Calculated properties

* PtCuAu (Cmcm, orthorhombic): r2SCAN meta-GGA unit cell volume (Z = 4) 178.6 Å³, volume per atom 14.88 Å³
* LuInI<sub>6</sub> (C2, monoclinic): PBEsol+D3 volume of the conventional unit cell (Z = 2) 610.2 Å³, volume per atom 38.14 Å³
* Hf<sub>2</sub>ZnSi (P2<sub>1</sub>/m, monoclinic): r2SCAN meta-GGA volume of the unit cell 141.1 Å³, number of formula units Z 2
* NaCl-type strontium selenide: DFT-LDA volume of the unit cell 229.4 Å³, number of formula units Z 4, volume per atom 28.68 Å³
* alpha-Ta2C (P-3m1): r2SCAN meta-GGA conventional cell volume (3 atoms) 41.40 Å³, volume per atom 13.80 Å³
* ordered In<sub>0.25</sub>Al<sub>0.75</sub>P<sub>0.25</sub>As<sub>0.75</sub> (Pmm2, orthorhombic): PBEsol+D3(BJ) unit cell volume (8 atoms) 182.4 Å³, volume per atom 22.80 Å³
* Cd<sub>2</sub>SeTe (P2, monoclinic): Stillinger-Weber (force field) volume of the unit cell 349.2 Å³, number of formula units Z 3, volume per atom 29.10 Å³
* TlF (Cmcm): r2SCAN+rVV10 unit cell volume 174.0 Å³, number of formula units Z 4
* C<sub>6</sub>H<sub>8</sub>Cl<sub>2</sub>N<sub>2</sub>Ni (P2/c, monoclinic): rVV10 volume of the conventional unit cell (38 atoms) 411.7 Å³, volume per atom 10.84 Å³
* ordered PbS<sub>0.25</sub>Se<sub>0.25</sub>Te<sub>0.5</sub> (R3m, rhombohedral): DFT (PBEsol) unit-cell volume (hexagonal axes) 782.4 Å³, number of atoms in the cell 24
* La<sub>2</sub>Sn<sub>5</sub> (Cmmm, orthorhombic): r2SCAN meta-GGA conventional cell volume (Z = 4) 798.0 Å³
* ordered In<sub>0.6</sub>Al<sub>0.4</sub>P<sub>0.6</sub>Sb<sub>0.4</sub> (R3m, rhombohedral): HSE06 hybrid DFT conventional cell volume (hexagonal axes) 809.9 Å³, number of atoms in the cell 30
* Sc<sub>3</sub>InN<sub>4</sub> (R-3m, rhombohedral): PET-MAD-S 1.6 (machine-learned potential) cell volume V (hexagonal axes) 277.9 Å³, number of formula units Z 3
* MgGa<sub>2</sub>SiN<sub>4</sub> (Pmm2, orthorhombic): PET-OMAD-S (machine-learned potential) unit-cell volume 88.88 Å³, number of formula units Z 1, volume per atom 11.11 Å³
* Ba2LaAg5Se6 (C2/m): MACE-MPA-0 (machine-learned potential) cell volume (28 atoms) 760.0 Å³
* AuCuF<sub>6</sub> (R-3, rhombohedral): r2SCAN meta-GGA volume of the conventional unit cell (hexagonal axes, 24 atoms) 330.5 Å³, volume per atom 13.77 Å³
* Ti<sub>3</sub>Ni<sub>2</sub> (P-3m1, trigonal): SevenNet-l3i5 (machine-learned potential) cell volume (5 atoms) 78.05 Å³
* AlSnO<sub>3</sub> (P-31m, trigonal): SevenNet-0 (machine-learned potential) unit cell volume 142.8 Å³, number of formula units Z 2, volume per atom 14.28 Å³
* CuPd2WTe4 (P-42m): r2SCAN+rVV10 cell volume V 212.0 Å³, number of atoms in the cell 8
* Ga<sub>3</sub>Te<sub>4</sub> (Fd-3m, cubic): MACE-MPA-0 (machine-learned potential) unit cell volume (56 atoms) 1639 Å³
* Pd<sub>4</sub>SnPbGe<sub>2</sub> (Cc, monoclinic): DFT-LDA conventional cell volume 556.9 Å³, number of atoms in the cell 32, volume per atom 17.40 Å³
* K<sub>3</sub>Hg<sub>6</sub>Cd<sub>2</sub>VS<sub>12</sub> (I222, orthorhombic): r2SCAN+rVV10 volume of the unit cell 1262 Å³, number of atoms in the cell 48
* PbSn<sub>5</sub>Cl<sub>12</sub> (C2/m, monoclinic): r2SCAN+rVV10 unit-cell volume 1059 Å³, number of formula units Z 2
* TiIr4Ge3 (I4/mmm): BEEF-vdW cell volume V 241.6 Å³, number of formula units Z 2
* wurtzite gallium arsenide (P6<sub>3</sub>mc, hexagonal): PET-MAD-S 1.6+D3(BJ) (machine-learned potential) unit-cell volume 89.85 Å³, number of atoms in the cell 4
* PrMg<sub>2</sub>Ni<sub>7</sub>Al<sub>2</sub> (R-3m, rhombohedral): r2SCAN meta-GGA volume of the unit cell (hexagonal axes) 509.0 Å³, number of formula units Z 3
* Zr<sub>2</sub>NH (P3m1, trigonal): DFT (PBE) unit cell volume (4 atoms) 50.44 Å³
* LaYNb2O8 (C2): MACE-MPA-0 (machine-learned potential) unit cell volume (Z = 2) 326.0 Å³
* Ti<sub>7</sub>FeN<sub>2</sub> (Fm-3m, cubic): MACE-MPA-0 (machine-learned potential) (remark: not the ground state) cell volume (Z = 4) 555.0 Å³
* gamma-germanium nitride (Fd-3m, cubic): DFT-LDA volume of the unit cell (Z = 8) 548.1 Å³
* TaW<sub>6</sub> (C2/m, monoclinic): GFN1-xTB (tight binding) volume of the unit cell (14 atoms) 232.3 Å³
* CaPt<sub>5</sub> (P6/mmm, hexagonal): PET-OMAD-S (machine-learned potential) cell volume 106.8 Å³, number of atoms in the cell 6